Computed values

HfSi3C2Ge2 in P3m1 / GGA-PBE / unit-cell volume (8 atoms): 119.8 Å³
Al₃CaTlSi₅O₁₆ in #2 / r2SCAN+rVV10 / unit cell volume (Z = 2): 716.0 Å³
In₂S₂Se in #15 / HSE / cell volume (20 atoms): 465.0 Å³
wurtzite-stannite Cu2CdGeS4 in Pmn21 / GGA-PBE / unit-cell volume (Z = 2): 326.2 Å³ / volume per atom: 20.39 Å³
barium cobalt niobate in #164 / r²SCAN / cell volume: 205.1 Å³ / number of atoms in the cell: 15 / volume per atom: 13.67 Å³
Zn₂Co₅FeB₂ in #127 / r²SCAN / volume of the conventional unit cell: 204.0 Å³ / number of atoms in the cell: 20
Sr3Au2 in R-3 / r2SCAN+rVV10 / unit-cell volume (hexagonal axes, Z = 9): 1464 Å³
Y₂S₂Se in #71 / GGA-PBEsol / unit-cell volume (Z = 2): 267.2 Å³ / volume per atom: 26.72 Å³
InCu₂IrSc₄ in #12 / SevenNet-l3i5 (machine-learned potential) / unit cell volume: 299.3 Å³ / number of atoms in the cell: 16 / volume per atom: 18.71 Å³
CeB₃N₄ in #190 / GGA-PBE / unit cell volume: 144.2 Å³ / number of formula units Z: 2
CaC2 in R-3m / PET-MAD-S 1.6 (machine-learned potential) / cell volume V (hexagonal axes): 155.2 Å³ / number of formula units Z: 3
Al₃₆FeTi₃₆Zr₃₅ in #166 / r²SCAN / unit cell volume (hexagonal axes, 324 atoms): 5975 Å³